Calculations on Cr₃BGe (No. 140) with GGA-PBE yield a conventional cell volume of 241.0 Å³, a number of atoms in the cell of 20 and a volume per atom of 12.05 Å³. Calculations on A15 Ta₃Ge (No. 223) with r²SCAN yield a unit cell volume of 136.4 Å³ and a number of atoms in the cell of 8. Calculations on CaP₂F₁₂ (No. 115) with r2SCAN+rVV10 yield a unit cell volume (Z = 1) of 190.3 Å³. Calculations on Y4ZnP4O (P-43m) with SevenNet-0 (machine-learned potential) yield a cell volume (Z = 1) of 207.1 Å³. Calculations on GeOHCl (No. 12) with r2SCAN+rVV10 yield a unit cell volume (16 atoms) of 246.1 Å³. Calculations on LiCu3TiS4 (P-43m) with HSE06+D3 yield a cell volume of 157.0 Å³, a number of atoms in the cell of 9 and a volume per atom of 17.44 Å³. With mBEEF, we obtain for Al₄AgCa (No. 216) a conventional cell volume of 471.7 Å³, a number of atoms in the cell of 24 and a volume per atom of 19.66 Å³. With GGA-PBEsol, we obtain for PuSi₃ (No. 123) a volume of the conventional unit cell (Z = 1) of 62.90 Å³. With PET-OMat-S (machine-learned potential), we obtain for Ga₄Na₉ (No. 63) a unit-cell volume of 1396 Å³ and a number of formula units Z of 4. Calculations on B₃P₂Bi (No. 156) with r2SCAN+SOC yield a cell volume (12 atoms) of 172.9 Å³. With r²SCAN, we obtain for AuFeSe₂ (No. 33) a unit cell volume of 379.2 Å³ and a number of atoms in the cell of 16. Calculations on Mo₂F₇ (No. 63) with r2SCAN+U yield a unit cell volume (Z = 4) of 522.4 Å³ and a volume per atom of 14.51 Å³. Calculations on cubic SnSrO₃ with GGA-PBE yield a unit cell volume (5 atoms) of 69.55 Å³ and a volume per atom of 13.91 Å³. Calculations on ZnMg₃O₄ (No. 166) with r²SCAN yield a conventional cell volume (hexagonal axes, 24 atoms) of 224.8 Å³. With LAK, we obtain for CrS (No. 194) (remark: not the ground state) a unit cell volume of 69.71 Å³ and a number of formula units Z of 2. Calculations on SnNiRu₂ (No. 123) with MACE-MPA-0 (machine-learned potential) yield a volume of the unit cell of 58.10 Å³, a number of formula units Z of 1 and a volume per atom of 14.52 Å³.